Calculated properties

When Mn$_{2}$GaCr$_{3}$S$_{8}$ (space group R$\bar{3}$m) is calculated with r²SCAN, the vibrational Helmholtz free energy at 50 K is 44 meV/atom, the vibrational Helmholtz free energy at 100 K is 42 meV/atom, the vibrational Helmholtz free energy at 200 K is 30 meV/atom, the vibrational Helmholtz free energy at 298 K is 8 meV/atom, the vibrational Helmholtz free energy at 600 K is -99 meV/atom and the vibrational Helmholtz free energy at 1000 K is -300 meV/atom.

We ran r2SCAN+rVV10 on MgSbO2Cl (space group P21/m) and found that its energy above the hull (EAH) is 12 meV/atom, its E$_{coh}$ per atom is 4.36 eV atom⁻¹, its theoretical density is 4.43 g/cm^3 and its formation energy E$_{f}$ calculated with spin–orbit coupling (SOC) is -2.024 eV atom⁻¹.